We ran r²SCAN on CoRuSi2V2 (space group Pmn2_1) and found that its volume of the conventional unit cell is 152.7 Å³ and its number of atoms in the cell is 12.

When La2Pt2In (space group P4/mbm) is calculated with GGA-PBEsol, the volume of the conventional unit cell is 238.8 Å³ and the number of atoms in the cell is 10.

We ran HSE on TiTa3V2N6 (space group R32) and found that its volume of the conventional unit cell (hexagonal axes) is 346.7 Å³, its number of atoms in the cell is 36 and its volume per atom is 9.630 Å³.

We ran SOGGA on AgRh2Y3 (space group P4/mmm) and found that its volume of the conventional unit cell is 122.3 Å³, its number of formula units Z is 1 and its volume per atom is 20.38 Å³.

When In2PSb (space group R3m) is calculated with LDA, the volume of the conventional unit cell (hexagonal axes) is 348.9 Å³ and the number of formula units Z is 3.

We ran HSE on CoGa2Ni (space group P4/mmm) and found that its volume of the conventional unit cell is 47.02 Å³, its number of atoms in the cell is 4 and its volume per atom is 11.76 Å³.

We ran GGA-PBEsol on Mn3SiV2 (space group R-3m) and found that its volume of the conventional unit cell (hexagonal axes) is 210.0 Å³, its number of atoms in the cell is 18 and its volume per atom is 11.67 Å³.

When V2SiO5 (space group Cmc21) is calculated with PBE+U, the volume of the conventional unit cell is 353.0 Å³ and the number of formula units Z is 4.

When O6Sr3Te (space group I4_1/a) is calculated with HSE, the volume of the conventional unit cell (Z = 16) is 2312 Å³ and the volume per atom is 14.45 Å³.

When InPd5S (space group P4/mmm) is calculated with r²SCAN, the volume of the conventional unit cell is 110.6 Å³ and the number of atoms in the cell is 7.

We ran PET-MAD-S 1.6+D3(BJ) (machine-learned potential) on ZrSn3Se7S (space group Cm) and found that its volume of the conventional unit cell is 616.8 Å³ and its number of atoms in the cell is 24.

When AgBiF4 (space group I4_1/amd) is calculated with r2SCAN+D4, the volume of the conventional unit cell is 359.9 Å³, the number of formula units Z is 4 and the volume per atom is 15.00 Å³.

When Al3As2Ga2P3 (space group R3m) is calculated with GGA-PBEsol, the volume of the conventional unit cell (hexagonal axes, 30 atoms) is 639.1 Å³.

When Mg3Mo2Rh6W (space group Cmmm) is calculated with r²SCAN, the volume of the conventional unit cell (Z = 2) is 353.4 Å³.

We ran SCAN on chalcopyrite As2CdSi and found that its volume of the conventional unit cell (Z = 4) is 379.7 Å³.

When AlIn2N4Y (space group Cmmm) is calculated with PW91, the volume of the conventional unit cell is 200.0 Å³ and the number of formula units Z is 2.

When Ag8Pt (space group I4/mmm) is calculated with r²SCAN, the volume of the conventional unit cell (Z = 2) is 305.5 Å³.

When AlIn2N5Sc2 (space group R3m) is calculated with optB88-vdW, the volume of the conventional unit cell (hexagonal axes) is 343.9 Å³ and the number of formula units Z is 3.

When Ni3Si2Zr (space group C2/m) is calculated with PET-OMat-S (machine-learned potential), the volume of the conventional unit cell is 475.7 Å³ and the number of atoms in the cell is 36.

We ran HISS on Al2Mo3V6Zn (space group Immm) and found that its volume of the conventional unit cell (24 atoms) is 330.2 Å³ and its volume per atom is 13.76 Å³.

When SrSbO3 (space group P21/c) is calculated with r²SCAN, the volume of the conventional unit cell (Z = 4) is 286.2 Å³.

When CuHgNaS4Si (space group I-4) is calculated with HSE, the volume of the conventional unit cell (16 atoms) is 347.9 Å³.

We ran PBEsol+U on ThDy (space group Pm-3m) (remark: not the ground state; doubtful: the cell isn't fully relaxed) and found that its volume of the conventional unit cell is 60.06 Å³, its number of formula units Z is 1 and its volume per atom is 30.03 Å³.

When AlN (space group F-43m) is calculated with BLYP, the volume of the conventional unit cell is 87.85 Å³ and the number of formula units Z is 4.

When AgGeRu2 (space group P2_1) is calculated with r²SCAN, the volume of the conventional unit cell (Z = 20) is 1196 Å³.

We ran rev-vdW-DF2 on FGaS (space group Amm2) (remark: doubtful: two programs disagree under rev-vdW-DF2) and found that its volume of the conventional unit cell (Z = 2) is 114.8 Å³.

When GaHfIr2 (space group Fm-3m) is calculated with HSE, the volume of the conventional unit cell is 250.7 Å³ and the number of formula units Z is 4.

We ran r²SCAN on Hf6Sn2B (space group P-62m) and found that its volume of the conventional unit cell (9 atoms) is 179.2 Å³ and its volume per atom is 19.91 Å³.

When F4FeLi (space group Cmmm) is calculated with r2SCANh, the volume of the conventional unit cell is 128.4 Å³ and the number of formula units Z is 2.

When Nd2O6TiZn (space group P4/mmm) is calculated with GGA-PBEsol, the volume of the conventional unit cell (Z = 1) is 116.4 Å³ and the volume per atom is 11.64 Å³.

We ran GGA-PBEsol on F5OV2 (space group C2) and found that its volume of the conventional unit cell (Z = 2) is 206.0 Å³.

We ran r²SCAN on Ag2S2SeSn (space group Cc) and found that its volume of the conventional unit cell (Z = 4) is 614.4 Å³ and its volume per atom is 25.60 Å³.